First-principles data

r2SCAN+rVV10 predicts that ZrIBr in P21/m has a cell volume V of 349.1 Å³ and a number of formula units Z of 4.

HSE predicts that MgZnSe2 in I-42d has a unit-cell volume of 395.4 Å³, a number of atoms in the cell of 16 and a volume per atom of 24.71 Å³.

PET-OMAD-S (machine-learned potential) predicts that LaCu₂Si₂ in #139 has a volume of the conventional unit cell of 165.2 Å³ and a number of formula units Z of 2.

GGA-PBE gives MgZn₃S₄ in #156 a unit-cell volume of 167.3 Å³ and a number of formula units Z of 1.